Calculated properties

| Compound | Functional | Remark | Result |
|---|---|---|---|
| amorphous titanium germanium hafnium lanthanum oxide (Ti0.36Ge0.31Hf0.26La0.07O1.965) | r2SCAN+rVV10 | a learned potential made the glass; this method failed its lab check; its conductivities tend to be low | k_AF (T = 600 K) 0.923 W/m-K |
| amorphous Ge45Sb25Te30 | r2SCAN+rVV10 | a learned potential made the glass; this method failed its lab check; its conductivities tend to be low | k_AF (T = 600 K) 0.167 W/m-K |
| a-Hf-W-O (cation ratio Hf:W = 78:22) | r2SCAN+rVV10 | a learned potential made the glass; this method failed its lab check; its conductivities tend to be low | k_AF (T = 600 K) 0.803 W/m-K |
| amorphous zirconium titanium bismuth oxide (Zr0.5Ti0.33Bi0.17O1.915) | r2SCAN+rVV10 | a learned potential made the glass; this method failed its lab check; its conductivities tend to be low | k_AF (T = 100 K) 0.422 W/m-K; k_AF (T = 150 K) 0.613 W/m-K; k_AF (T = 200 K) 0.752 W/m-K; k_AF (T = 250 K) 0.852 W/m-K; k_AF (T = 400 K) 1.01 W/m-K; k_AF (T = 500 K) 1.06 W/m-K |
| amorphous Si59H29C12 at 2.250 g/cm³ | r2SCAN+rVV10 | a learned potential made the glass; the alloy has partly unmixed; this method failed its lab check; its conductivities tend to be low | k_AF (T = 600 K) 0.661 W/m-K |
| amorphous Si36N34H30 at 2.530 g/cm³ | r2SCAN+rVV10 | a learned potential made the glass; this method failed its lab check; its conductivities tend to be low | k_AF (T = 600 K) 1.21 W/m-K |
| a-S-Ge-Se (31 at.% Ge and 19 at.% Se, balance S) | r2SCAN+rVV10 | a learned potential made the glass; this method failed its lab check; its conductivities tend to be low | k_AF (T = 600 K) 0.189 W/m-K |
| amorphous In69Sn21Zn10 oxide | r2SCAN+rVV10 | a learned potential made the glass; this method failed its lab check; its conductivities tend to be low | k_AF (T = 600 K) 0.883 W/m-K |
| amorphous Si0.76La0.18Al0.06OxNy (N/(N+O) = 0.59) | r2SCAN+rVV10 | a learned potential made the glass; this method failed its lab check; its conductivities tend to be low | k_AF (T = 600 K) 1.11 W/m-K |
| amorphous Si50B30P20 oxide | r2SCAN+rVV10 | a learned potential made the glass; this method failed its lab check; its conductivities tend to be low | k_AF (T = 100 K) 0.394 W/m-K; k_AF (T = 150 K) 0.540 W/m-K; k_AF (T = 200 K) 0.646 W/m-K; k_AF (T = 250 K) 0.725 W/m-K; k_AF (T = 400 K) 0.874 W/m-K; k_AF (T = 500 K) 0.932 W/m-K |
| a-Hf21.9Y12.4Si3.4O48.6N13.7 | r2SCAN+rVV10 | a learned potential made the glass; this method failed its lab check; its conductivities tend to be low | k_AF (T = 100 K) 0.413 W/m-K; k_AF (T = 150 K) 0.561 W/m-K; k_AF (T = 200 K) 0.670 W/m-K; k_AF (T = 250 K) 0.747 W/m-K; k_AF (T = 400 K) 0.869 W/m-K; k_AF (T = 500 K) 0.907 W/m-K |
| a-Si0.894C0.106:H (34 at.% H, 2.000 g/cc) | r2SCAN+rVV10 | a learned potential made the glass; the alloy has partly unmixed; this method failed its lab check; its conductivities tend to be low | k_AF (T = 600 K) 0.575 W/m-K |
| amorphous Zr63Si31Hf6 oxide | r2SCAN+rVV10 | a learned potential made the glass; this method failed its lab check; its conductivities tend to be low | k_AF (T = 600 K) 0.967 W/m-K |
| amorphous zinc gallium tin oxide (Zn0.4Ga0.3Sn0.3O1.45) | r2SCAN+rVV10 | a learned potential made the glass; this method failed its lab check; its conductivities tend to be low | k_AF (T = 100 K) 0.449 W/m-K; k_AF (T = 150 K) 0.593 W/m-K; k_AF (T = 200 K) 0.691 W/m-K; k_AF (T = 250 K) 0.759 W/m-K; k_AF (T = 400 K) 0.863 W/m-K; k_AF (T = 500 K) 0.895 W/m-K |
| a-Ge-S-Sn (35 at.% S and 15 at.% Sn, balance Ge) | r2SCAN+rVV10 | a learned potential made the glass; this method failed its lab check; its conductivities tend to be low | k_AF (T = 600 K) 0.276 W/m-K |
| amorphous aluminum titanium magnesium oxide (Al0.72Ti0.19Mg0.09O1.55) | r2SCAN+rVV10 | a learned potential made the glass; this method failed its lab check; its conductivities tend to be low | k_AF (T = 600 K) 1.74 W/m-K |
| a-Zr19.8Si13.3La2.9O50.5N13.4 | r2SCAN+rVV10 | a learned potential made the glass; this method failed its lab check; its conductivities tend to be low | k_AF (T = 600 K) 1.00 W/m-K |
| amorphous tantalum aluminum niobium oxide (Ta0.51Al0.31Nb0.18O2.19) | r2SCAN+rVV10 | a learned potential made the glass; this method failed its lab check; its conductivities tend to be low | k_AF (T = 100 K) 0.348 W/m-K; k_AF (T = 150 K) 0.480 W/m-K; k_AF (T = 200 K) 0.577 W/m-K; k_AF (T = 250 K) 0.650 W/m-K; k_AF (T = 400 K) 0.779 W/m-K; k_AF (T = 500 K) 0.823 W/m-K |
| a-Se-Ge-Sn (26 at.% Ge and 10 at.% Sn, balance Se) | r2SCAN+rVV10 | a learned potential made the glass; this method failed its lab check; its conductivities tend to be low | k_AF (T = 100 K) 0.135 W/m-K; k_AF (T = 150 K) 0.145 W/m-K; k_AF (T = 200 K) 0.149 W/m-K; k_AF (T = 250 K) 0.151 W/m-K; k_AF (T = 400 K) 0.153 W/m-K; k_AF (T = 500 K) 0.154 W/m-K |
| amorphous gallium tantalum hafnium oxide (Ga0.39Ta0.33Hf0.28O1.97) | r2SCAN+rVV10 | a learned potential made the glass; this method failed its lab check; its conductivities tend to be low | k_AF (T = 600 K) 0.867 W/m-K |